F14 In3 K5 [P4/mnc] by r2SCAN meta-GGA → mean Bader charge on potassium atoms 0.91 e, mean Bader charge on indium atoms 2.19 e, mean Bader charge on fluorine atoms -0.79 e
O9 Sr1 Ta7 [P4/mmm] by Ziman's formula (on r2SCAN's electron-phonon coupling, with PBEsol's spin-orbit correction) → r2SCAN phonon-limited temperature coefficient of resistivity α at 300 K with any correction for spin-orbit coupling 0.396 % per K
ordered Ba0.5Sr0.5Mg3Ag2 [Pmma], superlattice, 2/2 stacking by DFT (PBEsol) → average volume per atom 24.0 Å3/atom
C4 Pt1 Si4 Sn1 [P3m1], (11-20) in-plane biaxial strain of +0.5% by HSE06 hybrid DFT → average volume per atom 12.7 Å3/atom